DFT results

| Formula | Space group | Theory | Result |
|---|---|---|---|
| cubic Cu₃Er₃Sb₄ | I-43d | DFT-r2SCAN | conventional cell volume (40 atoms) 854.4 Å³ |
| CsCd | R-3m | r2SCAN+rVV10 | conventional cell volume (hexagonal axes) 673.3 Å³; number of formula units Z 6 |
| HfRuIBr5 | Cm | HSE06+D3 | conventional cell volume 510.8 Å³; number of atoms in the cell 16 |
| monoclinic AgAu₂KSe₂ | C2/m | DFT-HSE06 | conventional cell volume (24 atoms) 740.2 Å³ |